Q: What does r2SCAN give for La3FeSiS7 [#173]?
A: The cell volume V is 535.9 Å³ and the number of formula units Z is 2.

Task: estimate the PBEsol result for MnNbP2 [#164].
Answer: volume of the conventional unit cell (Z = 1) 55.50 Å³

Task: estimate the r2SCAN+rVV10 result for BiCoSb14Te24 [#8].
Answer: unit cell volume (Z = 2) 2580 Å³

Task: estimate the r2SCAN+rVV10 result for NaLiHfTe3 [#11].
Answer: unit cell volume (12 atoms) 335.8 Å³ and volume per atom 27.98 Å³

Q: What does r2SCAN+U give for double perovskite La2CoTiO6?
A: The unit cell volume is 247.4 Å³, the number of formula units Z is 2 and the volume per atom is 12.37 Å³.

Task: estimate the HSE06+D3 result for WO(PO4)F [#2].
Answer: unit cell volume (16 atoms) 206.7 Å³

Q: What does MACE-MPA-0+D3(BJ) (machine-learned potential) give for Sb4SSe3Te2 [#160]?
A: The unit-cell volume (hexagonal axes) is 819.2 Å³ and the number of formula units Z is 3.

Q: What does PBEsol give for MgZn2Se3 [#156]?
A: The cell volume V (6 atoms) is 141.8 Å³ and the volume per atom is 23.63 Å³.

Q: What does MACE-MPA-0 (machine-learned potential) give for Nb4V2C3 [#157]?
A: The unit-cell volume is 117.6 Å³ and the number of atoms in the cell is 9.

Task: estimate the r2SCAN+rVV10 result for Au5SnAs2 [#71].
Answer: cell volume V 313.7 Å³ and number of formula units Z 2

Task: estimate the PET-MAD-S 1.6 (machine-learned potential) result for MgGa [#12].
Answer: unit-cell volume 151.8 Å³ and number of formula units Z 4

Task: estimate the HSE12s result for MgCo2B2 [I4/mmm].
Answer: cell volume 94.75 Å³, number of formula units Z 2 and volume per atom 9.475 Å³

Task: estimate the r2SCAN0 result for Sr2SiO4 [#36].
Answer: cell volume V (28 atoms) 343.6 Å³ and volume per atom 12.27 Å³

Task: estimate the HSE06+D3 result for PtWCl6 [#12].
Answer: unit cell volume (Z = 4) 761.9 Å³

Task: estimate the r2SCAN result for NaLiCdSnTe4 [#82].
Answer: cell volume V 572.7 Å³, number of formula units Z 2 and volume per atom 35.79 Å³

Task: estimate the r2SCAN result for ZrPtNi2Pd2 [#44].
Answer: volume of the conventional unit cell 173.2 Å³, number of atoms in the cell 12 and volume per atom 14.44 Å³